Calculated properties

When In₀.₉₃₇₅Ga₀.₀₆₂₅As/In₀.₅Al₀.₅As₀.₂₅P₀.₇₅ on In₀.₆₂₅Al₀.₃₇₅As(001) is calculated with HSE06 + spin-orbit coupling, the electron barrier from the first layer into the second is 0.898 eV, the hole barrier from the first layer into the second is 0.511 eV, the calculated first layer's gap is 0.341 eV and the calculated second layer's gap is 1.75 eV.

We ran HSE06 + spin-orbit coupling on In0.0625Al0.9375As0.5P0.5/In0.125Al0.875As on GaAs(001) and found that its electron barrier from the first layer into the second is 0.196 eV, its hole barrier from the first layer into the second is -0.288 eV, its calculated first layer's gap is 1.961 eV and its calculated second layer's gap is 1.869 eV.

When KTaO3/KTa0.25Sb0.75O3 on KTaO3(001) is calculated with a dielectric-dependent hybrid + spin-orbit coupling (remark: this method failed a lab check: barrier for electrons), the electron barrier from the first layer into the second is -1.026 eV.

When InAs/GaAs₀.₀₆₂₅Sb₀.₉₃₇₅ on InAs₀.₃₁₂₅P₀.₆₈₇₅(001) is calculated with HSE06 + spin-orbit coupling, the electron barrier from the first layer into the second is 0.955 eV, the hole barrier from the first layer into the second is -0.615 eV, the calculated first layer's gap is 0.318 eV and the calculated second layer's gap is 0.658 eV.

When ZnO/Mg₀.₀₆₂₅Cd₀.₂₅Zn₀.₆₈₇₅O on ZnO(0001) is calculated with HSE06 + spin-orbit coupling, the electron barrier from the first layer into the second is -0.462 eV, the calculated first layer's gap is 2.47 eV and the calculated second layer's gap is 1.97 eV.

We ran a dielectric-dependent hybrid + spin-orbit coupling on β-Al₁.₅In₀.₂₅Ga₀.₂₅O₃/β-AlGaO₃ on β-AlGaO₃(001) and found that its electron barrier from the first layer into the second is 0.0703 eV, its calculated first layer's gap is 6.37 eV and its calculated second layer's gap is 6.35 eV.

We ran a dielectric-dependent hybrid + spin-orbit coupling on Ba₀.₅Ca₀.₅GeO₃/SrHf₀.₅Ti₀.₅O₃ on SrTiO₃(001) (remark: this method failed a lab check: barrier for electrons) and found that its electron barrier from the first layer into the second is 2.468 eV.

We ran a dielectric-dependent hybrid + spin-orbit coupling on YLuO₃/PbZr₀.₇₅Ti₀.₂₅O₃ on CaZrO₃(001) (remark: this method failed a lab check: barrier for electrons) and found that its electron barrier from the first layer into the second is -2.86 eV.

We ran HSE06 + spin-orbit coupling on AlAs₀.₈₁₂₅P₀.₁₈₇₅/In₀.₃₇₅Ga₀.₆₂₅P on In₀.₆₂₅Ga₀.₃₇₅P(110) and found that its electron barrier from the first layer into the second is -0.030 eV, its hole barrier from the first layer into the second is -0.198 eV, its calculated first layer's gap is 1.933 eV and its calculated second layer's gap is 1.705 eV.

We ran HSE06 + spin-orbit coupling on Al0.8125Ga0.1875P/Zn0.75Mg0.25S on In0.0625Ga0.9375P(110) (remark: this method failed a lab check: barrier for electrons) and found that its electron barrier from the first layer into the second is 0.286 eV.

When In₀.₂₅Ga₀.₇₅As₀.₈₁₂₅P₀.₁₈₇₅/GaAs on GaAs(001) is calculated with HSE06 + spin-orbit coupling, the electron barrier from the first layer into the second is 0.132 eV, the hole barrier from the first layer into the second is 0.00669 eV, the calculated first layer's gap is 1.17 eV and the calculated second layer's gap is 1.30 eV.

We ran a dielectric-dependent hybrid + spin-orbit coupling on Ba0.5Sr0.5HfO3/La0.5Bi0.5ScO3 on Ba0.5Sr0.5HfO3(001) (remark: this method failed a lab check: barrier for electrons) and found that its electron barrier from the first layer into the second is -0.907 eV.